DFT results

r2SCAN run on Rh3Sn4 (R-3m), (10-11)-oriented surface, 7.0 Å thick film finished: density of states within about 0.2 eV of the Fermi level = 0.557 states/eV per atom
r2SCAN run on In2AlP3 (C2/m), +1.5% (001) biaxial strain finished: density of states within about 0.2 eV of the Fermi level = 0.307 states/eV per atom, energy relative to the unstrained cell = 3.020 meV/atom, mean in-plane stress, positive in tension = 1.563 GPa
rMS-RPBEl run on PtPd2Al (P4/mmm) finished: density of states within about 0.2 eV of the Fermi level = 0.774 states/eV per atom, mean Fermi velocity = 3.686 10⁵ m/s
HSE06 run on Sc3HfAl2C2 (P3m1), on the lattice of Sc3HfSn2C2 finished: density of states within about 0.2 eV of the Fermi level = 0.386 states/eV per atom
r2SCAN run on ZrFeIrIn (F-43m), on the lattice of TiFeIrIn finished: density of states within about 0.2 eV of the Fermi level = 0.117 states/eV per atom, largest spin moment on one atom = 0.000 μB
WC run on LaIr2Ga2 (I4/mmm) finished: density of states within about 0.2 eV of the Fermi level = 0.457 states/eV per atom
WC run on LaInC (P4/nmm), same cell size and shape as LaInO (remark: doubtful) finished: density of states within about 0.2 eV of the Fermi level = 0.827 states/eV per atom
r2SCAN run on Zr3FeN (Cmcm), (110)-oriented surface, 6.2 Å thick film finished: density of states within about 0.2 eV of the Fermi level = 0.851 states/eV per atom